Simulation summary

DFT (r2SCAN) run on Cs2KIrO6 in #225 finished: entropy of lattice vibrations at 50 K = 49 J/(mol K), entropy of lattice vibrations at 100 K = 120 J/(mol K), entropy of lattice vibrations at 200 K = 223 J/(mol K), entropy of lattice vibrations at 298 K = 298 J/(mol K), entropy of lattice vibrations at 600 K = 453 J/(mol K), entropy of lattice vibrations at 1000 K = 575 J/(mol K)
r²SCAN+rVV10 run on Ag4Sn3Se8 in #166 finished: entropy of lattice vibrations at 50 K = 117 J/(mol K), entropy of lattice vibrations at 100 K = 280 J/(mol K), entropy of lattice vibrations at 200 K = 506 J/(mol K), entropy of lattice vibrations at 298 K = 648 J/(mol K), entropy of lattice vibrations at 600 K = 904 J/(mol K), entropy of lattice vibrations at 1000 K = 1095 J/(mol K)
DFT (r2SCAN) run on CuCrGeS4 in Imma finished: entropy of lattice vibrations at 50 K = 11.2 J/(mol K), entropy of lattice vibrations at 100 K = 46.2 J/(mol K), entropy of lattice vibrations at 200 K = 121.1 J/(mol K), entropy of lattice vibrations at 298 K = 179.9 J/(mol K), entropy of lattice vibrations at 600 K = 294.0 J/(mol K), entropy of lattice vibrations at 1000 K = 381.5 J/(mol K)
DFT (r2SCAN) run on BaY2MnS5 in #140 finished: entropy of lattice vibrations at 50 K = 34.2 J/(mol K), entropy of lattice vibrations at 100 K = 107.1 J/(mol K), entropy of lattice vibrations at 200 K = 224.1 J/(mol K), entropy of lattice vibrations at 298 K = 304.2 J/(mol K), entropy of lattice vibrations at 600 K = 455.4 J/(mol K), entropy of lattice vibrations at 1000 K = 568.8 J/(mol K)
DFT (r2SCAN) run on TiCrP in P-62m finished: entropy of lattice vibrations at 50 K = 1.5 J/(mol K), entropy of lattice vibrations at 100 K = 10.5 J/(mol K), entropy of lattice vibrations at 200 K = 37.5 J/(mol K), entropy of lattice vibrations at 298 K = 60.9 J/(mol K), entropy of lattice vibrations at 600 K = 108.6 J/(mol K), entropy of lattice vibrations at 1000 K = 145.8 J/(mol K)
DFT (r2SCAN) run on La6NiGe2S14 in #143 finished: entropy of lattice vibrations at 50 K = 74 J/(mol K), entropy of lattice vibrations at 100 K = 239 J/(mol K), entropy of lattice vibrations at 200 K = 524 J/(mol K), entropy of lattice vibrations at 298 K = 727 J/(mol K), entropy of lattice vibrations at 600 K = 1109 J/(mol K), entropy of lattice vibrations at 1000 K = 1398 J/(mol K)
r²SCAN+U run on manganese orthosilicate olivine (Mn2SiO4) finished: entropy of lattice vibrations at 50 K = 7.0 J/(mol K), entropy of lattice vibrations at 100 K = 30.1 J/(mol K), entropy of lattice vibrations at 200 K = 83.3 J/(mol K), entropy of lattice vibrations at 298 K = 128.8 J/(mol K), entropy of lattice vibrations at 600 K = 229.6 J/(mol K), entropy of lattice vibrations at 1000 K = 312.9 J/(mol K); vs measured: standard entropy 36.9 cal/(mol K) (298 K)
r²SCAN+rVV10 run on PtAu2F8 in P-1 finished: entropy of lattice vibrations at 50 K = 40 J/(mol K), entropy of lattice vibrations at 100 K = 103 J/(mol K), entropy of lattice vibrations at 200 K = 213 J/(mol K), entropy of lattice vibrations at 298 K = 298 J/(mol K), entropy of lattice vibrations at 600 K = 471 J/(mol K), entropy of lattice vibrations at 1000 K = 606 J/(mol K)
DFT (r2SCAN) run on ZnPdPt2O6 in #65 finished: entropy of lattice vibrations at 50 K = 12 J/(mol K), entropy of lattice vibrations at 100 K = 46 J/(mol K), entropy of lattice vibrations at 200 K = 118 J/(mol K), entropy of lattice vibrations at 298 K = 182 J/(mol K), entropy of lattice vibrations at 600 K = 327 J/(mol K), entropy of lattice vibrations at 1000 K = 448 J/(mol K)
r²SCAN+U run on BaSrLaWO6 in #2 finished: entropy of lattice vibrations at 50 K = 30 J/(mol K), entropy of lattice vibrations at 100 K = 88 J/(mol K), entropy of lattice vibrations at 200 K = 191 J/(mol K), entropy of lattice vibrations at 298 K = 270 J/(mol K), entropy of lattice vibrations at 600 K = 428 J/(mol K), entropy of lattice vibrations at 1000 K = 552 J/(mol K)
r²SCAN+U run on Ba3CoSb2O9 in #194 finished: entropy of lattice vibrations at 50 K = 36 J/(mol K), entropy of lattice vibrations at 100 K = 116 J/(mol K), entropy of lattice vibrations at 200 K = 261 J/(mol K), entropy of lattice vibrations at 298 K = 374 J/(mol K), entropy of lattice vibrations at 600 K = 606 J/(mol K), entropy of lattice vibrations at 1000 K = 790 J/(mol K)
DFT (r2SCAN) run on Ga3O3(PO4) in #160 finished: entropy of lattice vibrations at 50 K = 10 J/(mol K), entropy of lattice vibrations at 100 K = 43 J/(mol K), entropy of lattice vibrations at 200 K = 118 J/(mol K), entropy of lattice vibrations at 298 K = 184 J/(mol K), entropy of lattice vibrations at 600 K = 337 J/(mol K), entropy of lattice vibrations at 1000 K = 465 J/(mol K)
DFT (r2SCAN) run on La3BeInS7 in P63 finished: entropy of lattice vibrations at 50 K = 42 J/(mol K), entropy of lattice vibrations at 100 K = 125 J/(mol K), entropy of lattice vibrations at 200 K = 270 J/(mol K), entropy of lattice vibrations at 298 K = 374 J/(mol K), entropy of lattice vibrations at 600 K = 572 J/(mol K), entropy of lattice vibrations at 1000 K = 724 J/(mol K)
DFT (r2SCAN) run on FePS in #14 finished: entropy of lattice vibrations at 50 K = 0.6 J/(mol K), entropy of lattice vibrations at 100 K = 6.3 J/(mol K), entropy of lattice vibrations at 200 K = 28.5 J/(mol K), entropy of lattice vibrations at 298 K = 49.8 J/(mol K), entropy of lattice vibrations at 600 K = 96.3 J/(mol K), entropy of lattice vibrations at 1000 K = 133.2 J/(mol K)
r²SCAN+rVV10 run on AgScTe2 in #113 finished: entropy of lattice vibrations at 50 K = 31.2 J/(mol K), entropy of lattice vibrations at 100 K = 75.6 J/(mol K), entropy of lattice vibrations at 200 K = 136.0 J/(mol K), entropy of lattice vibrations at 298 K = 174.0 J/(mol K), entropy of lattice vibrations at 600 K = 242.8 J/(mol K), entropy of lattice vibrations at 1000 K = 293.6 J/(mol K)
DFT (r2SCAN) run on K2SnO3 in Pnma finished: entropy of lattice vibrations at 50 K = 17.4 J/(mol K), entropy of lattice vibrations at 100 K = 54.6 J/(mol K), entropy of lattice vibrations at 200 K = 118.2 J/(mol K), entropy of lattice vibrations at 298 K = 165.0 J/(mol K), entropy of lattice vibrations at 600 K = 259.8 J/(mol K), entropy of lattice vibrations at 1000 K = 334.2 J/(mol K)
DFT (r2SCAN) run on Nb5B6 in #65 finished: entropy of lattice vibrations at 50 K = 3 J/(mol K), entropy of lattice vibrations at 100 K = 25 J/(mol K), entropy of lattice vibrations at 200 K = 95 J/(mol K), entropy of lattice vibrations at 298 K = 162 J/(mol K), entropy of lattice vibrations at 600 K = 319 J/(mol K), entropy of lattice vibrations at 1000 K = 451 J/(mol K)
DFT (r2SCAN) run on BaSrSiO4 in P212121 finished: entropy of lattice vibrations at 50 K = 14.0 J/(mol K), entropy of lattice vibrations at 100 K = 49.0 J/(mol K), entropy of lattice vibrations at 200 K = 112.7 J/(mol K), entropy of lattice vibrations at 298 K = 161.0 J/(mol K), entropy of lattice vibrations at 600 K = 263.9 J/(mol K), entropy of lattice vibrations at 1000 K = 347.9 J/(mol K)
DFT (r2SCAN) run on GaP in P42/mnm finished: entropy of lattice vibrations at 50 K = 4.6 J/(mol K), entropy of lattice vibrations at 100 K = 15.4 J/(mol K), entropy of lattice vibrations at 200 K = 36.4 J/(mol K), entropy of lattice vibrations at 298 K = 52.8 J/(mol K), entropy of lattice vibrations at 600 K = 85.2 J/(mol K), entropy of lattice vibrations at 1000 K = 110.2 J/(mol K); vs measured: GaP (F-43m): standard entropy 12.5 cal/(mol K) (298 K)
DFT (r2SCAN) run on strontium orthogermanate (Sr2GeO4) in #70 finished: entropy of lattice vibrations at 50 K = 14.0 J/(mol K), entropy of lattice vibrations at 100 K = 47.6 J/(mol K), entropy of lattice vibrations at 200 K = 112.7 J/(mol K), entropy of lattice vibrations at 298 K = 163.8 J/(mol K), entropy of lattice vibrations at 600 K = 270.9 J/(mol K), entropy of lattice vibrations at 1000 K = 356.3 J/(mol K)
DFT (r2SCAN) run on lithium hexahydroxostannate (Li2Sn(OH)6) in #14 finished: entropy of lattice vibrations at 50 K = 10 J/(mol K), entropy of lattice vibrations at 100 K = 40 J/(mol K), entropy of lattice vibrations at 200 K = 114 J/(mol K), entropy of lattice vibrations at 298 K = 184 J/(mol K), entropy of lattice vibrations at 600 K = 357 J/(mol K), entropy of lattice vibrations at 1000 K = 508 J/(mol K)
r²SCAN+rVV10 run on PtSnSe4 in P2/m finished: entropy of lattice vibrations at 50 K = 24.6 J/(mol K), entropy of lattice vibrations at 100 K = 74.4 J/(mol K), entropy of lattice vibrations at 200 K = 156.6 J/(mol K), entropy of lattice vibrations at 298 K = 211.8 J/(mol K), entropy of lattice vibrations at 600 K = 313.8 J/(mol K), entropy of lattice vibrations at 1000 K = 389.4 J/(mol K)
DFT (r2SCAN) run on sodium chromate (Na2CrO4) in #63 finished: entropy of lattice vibrations at 50 K = 18.2 J/(mol K), entropy of lattice vibrations at 100 K = 54.6 J/(mol K), entropy of lattice vibrations at 200 K = 119.0 J/(mol K), entropy of lattice vibrations at 298 K = 168.7 J/(mol K), entropy of lattice vibrations at 600 K = 271.6 J/(mol K), entropy of lattice vibrations at 1000 K = 355.6 J/(mol K); vs measured: standard entropy 176.61 J/(mol K) (298 K)
r²SCAN+rVV10 run on cotunnite-type stannous chloride (SnCl2) in #62 finished: entropy of lattice vibrations at 50 K = 24.9 J/(mol K), entropy of lattice vibrations at 100 K = 56.7 J/(mol K), entropy of lattice vibrations at 200 K = 101.4 J/(mol K), entropy of lattice vibrations at 298 K = 129.6 J/(mol K), entropy of lattice vibrations at 600 K = 180.9 J/(mol K), entropy of lattice vibrations at 1000 K = 219.0 J/(mol K); vs measured: standard entropy 132 J/(mol K) (orthorhombic)
DFT (r2SCAN) run on potassium plumbate (K2PbO3) in #62 finished: entropy of lattice vibrations at 50 K = 21.6 J/(mol K), entropy of lattice vibrations at 100 K = 62.4 J/(mol K), entropy of lattice vibrations at 200 K = 130.8 J/(mol K), entropy of lattice vibrations at 298 K = 180.0 J/(mol K), entropy of lattice vibrations at 600 K = 277.2 J/(mol K), entropy of lattice vibrations at 1000 K = 351.6 J/(mol K)
DFT (r2SCAN) run on Ba2ZrSnO6 in #225 finished: entropy of lattice vibrations at 50 K = 18 J/(mol K), entropy of lattice vibrations at 100 K = 67 J/(mol K), entropy of lattice vibrations at 200 K = 163 J/(mol K), entropy of lattice vibrations at 298 K = 239 J/(mol K), entropy of lattice vibrations at 600 K = 395 J/(mol K), entropy of lattice vibrations at 1000 K = 518 J/(mol K)
DFT (r2SCAN) run on Lu3(SeO3)4F in P63 finished: entropy of lattice vibrations at 50 K = 46 J/(mol K), entropy of lattice vibrations at 100 K = 138 J/(mol K), entropy of lattice vibrations at 200 K = 312 J/(mol K), entropy of lattice vibrations at 298 K = 452 J/(mol K), entropy of lattice vibrations at 600 K = 752 J/(mol K), entropy of lattice vibrations at 1000 K = 994 J/(mol K)
r²SCAN+rVV10 run on K3GdAs2S8 in C2/c finished: entropy of lattice vibrations at 50 K = 76 J/(mol K), entropy of lattice vibrations at 100 K = 188 J/(mol K), entropy of lattice vibrations at 200 K = 364 J/(mol K), entropy of lattice vibrations at 298 K = 486 J/(mol K), entropy of lattice vibrations at 600 K = 718 J/(mol K), entropy of lattice vibrations at 1000 K = 895 J/(mol K)
DFT (r2SCAN) run on Cu2Cr3TiS8 in #166 finished: entropy of lattice vibrations at 50 K = 22 J/(mol K), entropy of lattice vibrations at 100 K = 92 J/(mol K), entropy of lattice vibrations at 200 K = 245 J/(mol K), entropy of lattice vibrations at 298 K = 361 J/(mol K), entropy of lattice vibrations at 600 K = 591 J/(mol K), entropy of lattice vibrations at 1000 K = 766 J/(mol K)
DFT (r2SCAN) run on La3SbN2 in #59 finished: entropy of lattice vibrations at 50 K = 31.2 J/(mol K), entropy of lattice vibrations at 100 K = 81.0 J/(mol K), entropy of lattice vibrations at 200 K = 156.0 J/(mol K), entropy of lattice vibrations at 298 K = 207.6 J/(mol K), entropy of lattice vibrations at 600 K = 306.6 J/(mol K), entropy of lattice vibrations at 1000 K = 382.2 J/(mol K)
DFT (r2SCAN) run on terbium stannate (Tb2Sn2O7) in #227 finished: entropy of lattice vibrations at 50 K = 16 J/(mol K), entropy of lattice vibrations at 100 K = 59 J/(mol K), entropy of lattice vibrations at 200 K = 151 J/(mol K), entropy of lattice vibrations at 298 K = 228 J/(mol K), entropy of lattice vibrations at 600 K = 394 J/(mol K), entropy of lattice vibrations at 1000 K = 528 J/(mol K)
DFT (r2SCAN) run on Ba2Ca2Cu3HgO8 in P4/mmm finished: entropy of lattice vibrations at 50 K = 40 J/(mol K), entropy of lattice vibrations at 100 K = 125 J/(mol K), entropy of lattice vibrations at 200 K = 290 J/(mol K), entropy of lattice vibrations at 298 K = 416 J/(mol K), entropy of lattice vibrations at 600 K = 670 J/(mol K), entropy of lattice vibrations at 1000 K = 869 J/(mol K)